Computed values

When Zn3IrSn8 in Pm-3m is calculated with vdW-DF3-opt1, the E_form is 0.0 eV atom⁻¹. We ran r²SCAN on Ba2PtZn2 in C2/m and found that its E_form is -0.5 eV atom⁻¹.